DFT results

compound; space group; functional; result
ordered CaBr1.5Cl0.5; P-3m1; r2SCAN+rVV10; cell volume V (12 atoms) 374.6 Å³
Pd4NiCu5Rh2; I4mm; PET-OMat-S (machine-learned potential); cell volume V (24 atoms) 321.1 Å³
ordered Hf0.375Zr0.625N; P3m1; MACE-MPA-0 (machine-learned potential); cell volume V (16 atoms) 192.7 Å³
MgCdSn2O6; R3; DFT (PBEsol); "cell volume V (hexagonal axes) 364.0 Å³; number of formula units Z 3"
AlIn2Sb3; Pmmn; SOGGA; cell volume V (Z = 2) 300.3 Å³
ordered Sn0.5Ge0.5O2; Cmmm; SCAN; cell volume V (12 atoms) 128.5 Å³
Ru2SrSi2; I4/mmm; AM05; cell volume V (Z = 2) 177.1 Å³
SiGe; Pmma; DFT (PBE); "cell volume V 88.44 Å³; number of formula units Z 2"